[HSE03] Pt4Cu2Se3S3 (P3m1), on the lattice of Pt4Ag2Se3S3 (remark: doubtful): computed lowest direct band-gap energy E_dir = 0.719 eV
[HISS] trigonal Pb4Sn2Se5Te (#156), +1.2% shear, axes [1-100] and [11-20]: computed lowest direct band-gap energy E_dir = 0.421 eV
[HSE06 hybrid DFT] NaHS (I4/m), -1.2% biaxial strain in the (001) plane: computed lowest direct band-gap energy E_dir = 3.939 eV
[TASK] C3H5Br5NNb (Pna21): computed lowest direct band-gap energy E_dir = 2.336 eV
[DFT (PBEsol)] rhombohedral BaRa2Ga3Si3H3 (#146): computed lowest direct band-gap energy E_dir = 0.927 eV
[DD-PBE0] monoclinic C2H2N6O4 (#14), under an applied pressure of 2 GPa: computed lowest direct band-gap energy E_dir = 6.477 eV
[PBEsol+D3(BJ)] Au2SbAsS4 (P1), -3% biaxial strain in the (010) plane: computed lowest direct band-gap energy E_dir = 1.437 eV
[HSE06 hybrid DFT] monoclinic PbSnS2 (#12), (010) slab, slab thickness = 8.2 Å: computed lowest direct band-gap energy E_dir = 1.999 eV
[GW (G0W0 from PBEsol)] h-tungsten trioxide (#191), +1.12% shear, axes [1-100] and [0001]: computed lowest direct band-gap energy E_dir = 2.152 eV; vs measured: unstrained WO3 (P21/c): smallest direct gap 3.5 eV (direct optical gap, photoelectrochemical)
[HSE06 hybrid DFT] trigonal ScAgSe2 (#164), (10-10) biaxial strain, ε = +2.25%: computed lowest direct band-gap energy E_dir = 2.325 eV, directional harmonic mean hole mass ⟨1/m_h*⟩⁻¹ = 0.289 mₑ, strain energy = 6.180 meV atom⁻¹, direction-averaged in-plane stress σ_ip (positive for tension) = 1.732 GPa
[HSE12s] monoclinic PtSeS (#10): computed lowest direct band-gap energy E_dir = 1.362 eV
[r2SCAN meta-GGA] trigonal Mg5ZnTe6 (#162), [0001] axis strained uniaxially by -1%: computed lowest direct band-gap energy E_dir = 0.241 eV
[B3LYP] orthorhombic copper(I) dicyanamide (CuC2N3) (#63), (001) biaxial strain, ε = -2%: computed lowest direct band-gap energy E_dir = 4.342 eV
[r2SCAN meta-GGA] elpasolite Cs2NaScBr6: computed lowest direct band-gap energy E_dir = 3.574 eV
[HSE06+D3(BJ)] trigonal Sn2TeO6 (#162): computed lowest direct band-gap energy E_dir = 3.096 eV
[HSE06 hybrid DFT] half-Heusler TaPtGa: computed lowest direct band-gap energy E_dir = 1.642 eV
[HISS+SOC] monoclinic C4H9Cl2F3O3PSSb (#14): computed lowest direct band-gap energy E_dir = 5.610 eV, directional harmonic mean hole mass ⟨1/m_h*⟩⁻¹ = 3.527 mₑ
[r²SCAN0] Cs3ReO4 (I-42m): computed lowest direct band-gap energy E_dir = 4.367 eV
[HSE06+D3(BJ)] triclinic C22H32O4 (#2): computed lowest direct band-gap energy E_dir = 4.061 eV